Computed values

r²SCAN predicts that MnAlSn (space group P4/nmm) (remark: other calculations of this phase find no net moment) has a net moment per formula unit of 2.40 μB. r2SCAN+rVV10 gives KMgAs (space group P4/nmm) a net moment per formula unit of 0.00 μB. r2SCAN+U predicts that NaTl2MoF6 (space group Fm-3m) (remark: the magnetic order is undecided) has a net moment per formula unit of 3.0 μB. HSE predicts that RbNb3Mo2O14 (space group R-3m) has a net moment per formula unit of 0.00 μB. r²SCAN gives NaLa10Ru4Rh6Si9 (space group I4mm) (remark: the magnetic order is undecided) a net moment per formula unit of 1.94 μB. r²SCAN predicts that Y2GaHf3N3 (space group C2/m) has a net moment per formula unit of 0.00 μB. PBE+U gives SrEuSn3 (space group Pnna) (remark: another spin order may be lower) a net moment per formula unit of 7.24 μB. HSE06+D3 gives SrBi2O6 (space group P-31m) a net moment per formula unit of 0.00 μB. GGA-PBEsol predicts that Cr4FeGaSi2 (space group I4/mcm) has a net moment per formula unit of 2.51 μB. r²SCAN gives HfNi3 (space group Pm-3m) a net moment per formula unit of 0.00 μB. r²SCAN predicts that Fe3Co2Ni5 (space group P2/m) (remark: another spin order may be lower) has a net moment per formula unit of 15.56 μB. HISS predicts that Fe4Pt3Mn (space group C2/m) (remark: another spin order may be lower) has a net moment per formula unit of 18.05 μB. r2SCAN+rVV10 predicts that CrPI (space group P-6m2) (remark: another spin order may be lower) has a net moment per formula unit of 3.0 μB. r2SCAN+rVV10 gives WRu2 (space group I41/amd) a net moment per formula unit of 0.00 μB. DFT-LDA gives NiRhCo8 (space group P4/m) (remark: another spin order may be lower) a net moment per formula unit of 13.95 μB. DFT-LDA gives Cr2Pt3 (space group I4/mmm) (remark: doubtful) a net moment per formula unit of 0.00 μB.